{"compound": "CaWF₆", "space_group": "R3̄, No. 148", "method": "r²SCAN+U", "cell volume V (hexagonal axes, 24 atoms) [Å³]": 397.4}
{"compound": "ordered TaS₀.₅Se₁.₅", "space_group": "Cm, No. 8", "method": "PBE+D3(BJ)", "cell volume V (24 atoms) [Å³]": 495.9}